Computed values

r²SCAN+rVV10 shifted to the HSE06 gap run on Rb2HgTeS (P21/m) finished: calculated absorption onset relative to the band gap = 0.02 eV, direct optical absorption onset E_onset at 10 μm⁻¹ = 2.33 eV, ideal PCE at 0.5 μm absorber thickness (direct transitions only) = 27.4 %
r²SCAN+rVV10 shifted to the HSE06 gap run on BaAs2Te4 (Fdd2) finished: calculated absorption onset relative to the band gap = 0.32 eV, direct optical absorption onset E_onset at 10 μm⁻¹ = 1.62 eV, α_dir(589 nm) = 27 per μm, ideal PCE at 0.5 μm absorber thickness (direct transitions only) = 20.9 %
r²SCAN+U+rVV10 run on Rb2WOCl5 (I4mm) finished: average volume per atom = 26 A^3/atom
r2SCAN run on SrPd2Al2 (P4/nmm) finished: imaginary part of the dielectric constant due to interband transitions at 3 eV = 4.1, imaginary part of the dielectric constant due to interband transitions at 5 eV = 4.1
r²SCAN+rVV10 run on CsKPaCl6 (P-31c) finished: ⟨V_Bader⟩(Cs) = 40.6 Å3, ⟨V_Bader⟩(K) = 22.1 Å3, ⟨V_Bader⟩(Pa) = 19.6 Å3, ⟨V_Bader⟩(Cl) = 35.2 Å3
LDA run on Ga3B2P5 (Imm2) (remark: doubtful: the gap is so narrow that the bands may be inverted) finished: harmonic average of the effective mass of holes over crystal directions = 0.351 m0
LDA run on orthorhombic BeSiN2 (Pna21), -1% biaxial strain in the (010) plane finished: harmonic average of the effective mass of holes over crystal directions = 0.774 m0
AM05 run on Ruddlesden-Popper Ba2SnO4 (I4/mmm), Cd substituting for Sn, 1 in 5 finished: total spin moment ms of the cell = 2 μB, maximum site-projected spin moment = 0.291 μB
r²SCAN+U+rVV10 run on perovskite TlCrO3 finished: theoretical density = 9.20 g/cm^3, E_compound − E_competing phases = 7 meV atom⁻¹
r2SCAN run on LaNiZnN (P4/nmm) finished: ΔHf = -0.8 eV/atom
DD-r²SCANH with spin-orbit coupling run on ZnAlON (Pca21) finished: DD-r²SCANH Eg(min. direct) − Eg(fundamental) = 0.00 eV
r²SCAN+U shifted to the HSE06 gap run on Rb2SrV3F12 (C2/m) finished: refractive index extrapolated to infinite wavelength = 1.88, electronic dielectric constant = 3.54, RI at 589 nm = 1.28, long-wavelength birefringence = 0.776, birefringence (λ = 589 nm) = 0.578, direct optical absorption onset E_onset at 1 μm⁻¹ = 1.04 eV